1. HfMn₆Sn₆ [#191]: GGA-PBEsol unit cell volume 215.7 Å³, number of formula units Z 1